Calculated properties

Formula & Symmetry & Theory & Result \\
\hline
La2O3 & Pbcn, No. 60 & DFT (r2SCAN) & net spin moment 0.00 μB per atom \\
Ba5YO6 & C2/m, No. 12 & DFT (r2SCAN) & ρ 6.16 g/cm^3; energy relative to competing phases 33 meV atom⁻¹; cohesive energy (E_coh) 5.47 eV/atom; density of states at the Fermi level 0.16 per eV per atom \\